We ran vdW-DF3-opt2 on Cu6AlGe [P4/mmm] (remark: doubtful: it includes the strain energy of another functional's geometry) and found that its energy of mixing from Cu3Ge and Cu3Al in the Pm-3m structure is 5.416 meV/atom.